Simulation summary

According to G0W0 from r2SCAN, Be$_2$C$_5$Ta$_4$ (P$\bar{3}$m1) (start: r²SCAN) has a G0W0 quasiparticle lifetime of electrons 2 eV above the Fermi level of 11.2 fs, an electron λ$_{inel}$ (2 eV, G₀W₀) of 5.7 nm, a quasihole lifetime at 2 eV from one-shot GW of 15.7 fs, a G0W0 hole inelastic mean free path at 2 eV of 7.3 nm and an electron λ$_{inel}$ (5 eV, G₀W₀) of 1.5 nm.
At the G0W0 from r2SCAN level, BiMg$_2$N (P6$_3$/mmc) shows a G0W0 quasiparticle lifetime of electrons 2 eV above the Fermi level of 12.8 fs, an electron λ$_{inel}$ (2 eV, G₀W₀) of 15.4 nm, an electron λ$_{inel}$ (5 eV, G₀W₀) of 3.5 nm, a quasihole lifetime at 2 eV from one-shot GW of 28.3 fs and a G0W0 hole inelastic mean free path at 2 eV of 14.1 nm.